Q: What does r²SCAN give for Ho6Cu16Al7 (space group Fm-3m)?
A: The energy above the convex hull is 0.0 meV atom⁻¹, the electronic density of states at the Fermi level N(E_F) is 0.46 per eV per atom, the band value of the electronic specific heat coefficient is 31.6 mJ/(mol K²) and the ρ is 8.03 g/cm³.

Q: What does r²SCAN give for YMgZn (space group P-62m)?
A: The energy above the convex hull is 0.0 meV atom⁻¹, the E_coh is 2.75 eV per atom, the electronic density of states at the Fermi level N(E_F) is 0.71 per eV per atom, the band value of the electronic specific heat coefficient is 5.01 mJ/(mol K²) and the ρ is 4.37 g/cm³.

Task: estimate the r²SCAN result for CrMn2GeN (space group P-4m2).
Answer: energy above the convex hull 80 meV atom⁻¹, E_coh 4.10 eV per atom, electronic density of states at the Fermi level N(E_F) 0.32 per eV per atom, band value of the electronic specific heat coefficient 3.75 mJ/(mol K²) and ρ 6.46 g/cm³

Q: What does r²SCAN give for V3Rh4Pd (space group Pmma)?
A: The energy above the convex hull is 58 meV atom⁻¹, the E_coh is 5.34 eV per atom, the electronic density of states at the Fermi level N(E_F) is 0.63 per eV per atom, the band value of the electronic specific heat coefficient is 11.92 mJ/(mol K²) and the ρ is 10.22 g/cm³.

Task: estimate the r²SCAN result for Ca3Rh2Pd2As4 (space group P-3m1).
Answer: energy above the convex hull 36 meV atom⁻¹, E_coh 4.29 eV per atom, electronic density of states at the Fermi level N(E_F) 0.51 per eV per atom, band value of the electronic specific heat coefficient 13.3 mJ/(mol K²) and ρ 6.15 g/cm³

Q: What does r²SCAN give for TaNb2Ge (space group I-4)?
A: The energy above the convex hull is 46 meV atom⁻¹, the E_coh is 6.52 eV per atom, the electronic density of states at the Fermi level N(E_F) is 0.65 per eV per atom, the band value of the electronic specific heat coefficient is 6.12 mJ/(mol K²), the ρ is 10.46 g/cm³ and the ΔE_f with SOC is -0.344 eV per atom.

Task: estimate the r²SCAN result for Sc4Pt2AgGa (space group R-3m).
Answer: energy above the convex hull 33 meV atom⁻¹, E_coh 5.05 eV per atom, electronic density of states at the Fermi level N(E_F) 0.56 per eV per atom, band value of the electronic specific heat coefficient 10.48 mJ/(mol K²), ρ 8.43 g/cm³ and ΔE_f with SOC -0.894 eV per atom

Task: estimate the r²SCAN result for Sr2Au3In4Bi (space group P-4m2).
Answer: energy above the convex hull 81 meV atom⁻¹, E_coh 3.12 eV per atom, electronic density of states at the Fermi level N(E_F) 0.32 per eV per atom, band value of the electronic specific heat coefficient 7.6 mJ/(mol K²), ρ 9.00 g/cm³ and ΔE_f with SOC -0.545 eV per atom

Q: What does r²SCAN+U give for BaPrMn2O5 (space group P4/mmm)?
A: The energy above the convex hull is 0.0 meV atom⁻¹, the electronic density of states at the Fermi level N(E_F) is 0.08 per eV per atom, the band value of the electronic specific heat coefficient is 1.80 mJ/(mol K²), the ρ is 6.30 g/cm³ and the total mag. moment w/o 4f contribution is 0.00 μB per formula unit.

Task: estimate the r²SCAN+rVV10 result for LaRuSb3 (space group Pbcm).
Answer: energy above the convex hull 70 meV atom⁻¹, E_coh 4.58 eV per atom, electronic density of states at the Fermi level N(E_F) 0.50 per eV per atom, band value of the electronic specific heat coefficient 5.85 mJ/(mol K²), ρ 8.09 g/cm³ and ΔE_f with SOC -0.715 eV per atom

Q: What does r²SCAN give for V2CrPd8 (space group C2/m)?
A: The energy above the convex hull is 19 meV atom⁻¹, the E_coh is 4.37 eV per atom, the electronic density of states at the Fermi level N(E_F) is 0.67 per eV per atom, the band value of the electronic specific heat coefficient is 17.5 mJ/(mol K²) and the ρ is 10.36 g/cm³.

Task: estimate the r²SCAN result for Ru3Sn2S2 (space group R-3m).
Answer: energy above the convex hull 78 meV atom⁻¹, E_coh 4.77 eV per atom, electronic density of states at the Fermi level N(E_F) 0.37 per eV per atom, band value of the electronic specific heat coefficient 6.02 mJ/(mol K²), ρ 8.15 g/cm³ and ΔE_f with SOC -0.292 eV per atom